DFT results

With r2SCAN+D3(BJ), we obtain for orthorhombic C2H6Cl5TaTe [Cmc2_1, orthorhombic] a conventional cell volume (Z = 4) of 1052 Å³.
With r2SCAN+SOC, we obtain for tetragonal Nb3P2 [P4/mbm, tetragonal] a unit cell volume (10 atoms) of 154.5 Å³.
Calculations on Hf2Ni2AlSb [I-42d] with r²SCAN yield a cell volume V (24 atoms) of 428.6 Å³.
With rev-vdW-DF2, we obtain for monoclinic ZrTeS4 [P2/m, monoclinic] a unit cell volume (Z = 1) of 141.4 Å³.